DFT results

r2SCAN+U+rVV10 gives CuMnBr3 [P21/m] a conventional cell volume (Z = 2) of 245.9 Å³.

MACE-MPA-0 (machine-learned potential) predicts that SrZrO2 [R3m] has a unit cell volume (hexagonal axes, Z = 3) of 217.4 Å³.

vdW-DF-cx predicts that ZrSe3 [P21/m] has a cell volume (Z = 2) of 186.3 Å³ and a volume per atom of 23.29 Å³.

r2SCAN gives Rb2GeF6 [P-3m1] a conventional cell volume of 141.1 Å³ and a number of formula units Z of 1.

r2SCAN+D3(BJ) gives Re4Se3Te5 [Pm] a unit cell volume of 281.1 Å³ and a number of formula units Z of 1.

r2SCAN predicts that CoGaGe [F-43m] has a unit cell volume of 174.1 Å³ and a number of formula units Z of 4.

r2SCAN gives Sc3Ni7P4 [C2/m] a cell volume V of 353.6 Å³, a number of formula units Z of 2 and a volume per atom of 12.63 Å³.

PBEsol gives MgBe3Po4 [P-43m] a conventional cell volume (8 atoms) of 219.7 Å³.

r2SCAN predicts that Cu2HfAs2 [P-3m1] has a volume of the conventional unit cell of 84.54 Å³ and a number of atoms in the cell of 5.

r2SCAN predicts that Ba2NbWN5 [Cmc21] has a cell volume (Z = 4) of 606.6 Å³.

PBEsol gives B2CV6 [R-3] a unit cell volume (hexagonal axes) of 294.8 Å³ and a number of atoms in the cell of 27.

PBE gives Ni2GeSi [Pmc21] a unit cell volume of 103.9 Å³ and a number of atoms in the cell of 8.

SevenNet-0 (machine-learned potential) predicts that MgCdSe2 [R3m] has a volume of the unit cell (hexagonal axes) of 340.9 Å³ and a number of atoms in the cell of 12.

PET-OMat-S (machine-learned potential) gives ZnInGaSnN4 [Pm] a unit cell volume (Z = 1) of 111.5 Å³.

MACE-MPA-0 (machine-learned potential) gives Ta2NbVC3 [R3m] a volume of the unit cell (hexagonal axes, Z = 3) of 246.9 Å³ and a volume per atom of 11.76 Å³.

SOGGA predicts that CsKPdGe2 [P-6m2] has a unit-cell volume (5 atoms) of 203.6 Å³.

PBEsol predicts that GaAl2PSb2 [Cm] has a volume of the unit cell (Z = 2) of 309.7 Å³.

r2SCAN+U predicts that Ni2GaSbO6 [R3] has a cell volume V (hexagonal axes) of 309.0 Å³, a number of formula units Z of 3 and a volume per atom of 10.30 Å³.

r2SCAN+rVV10 gives La4Au2O [Fd-3m] a unit cell volume (Z = 16) of 2835 Å³.

PBEsol predicts that CuPt-ordered GaAlAs2 has a volume of the unit cell (hexagonal axes, 12 atoms) of 273.6 Å³.

EAM (force field) predicts that Au8Ag [I4/mmm] has a cell volume V (18 atoms) of 304.4 Å³.

HSE03 predicts that IrCoZnGa [F-43m] has a cell volume V (Z = 4) of 204.0 Å³.

PBE gives TiTaRu2 [Pmma] a unit cell volume of 122.3 Å³, a number of atoms in the cell of 8 and a volume per atom of 15.28 Å³.

optB88-vdW predicts that Mo2CrTaN4 [P-3m1] has a volume of the unit cell of 79.17 Å³, a number of atoms in the cell of 8 and a volume per atom of 9.896 Å³.